## C14H28N2O6 (P-1, #2)
r2SCAN+rVV10 results
field gradient Vzz (N): -3.51 ×10²¹ V/m²
field gradient's asymmetry (N): 0.85
quadrupole coupling size (N): 1.74 MHz
highest NQR line (N): 1.67 MHz

## LaYPtZn (Amm2, #38)
r²SCAN results
field gradient Vzz (La): 2.10 ×10²¹ V/m²
quadrupole coupling size (La): 10.5 MHz
highest NQR line (La): 2.24 MHz
field gradient Vzz (Y): 3.99 ×10²¹ V/m²
field gradient's asymmetry (Y): 0.11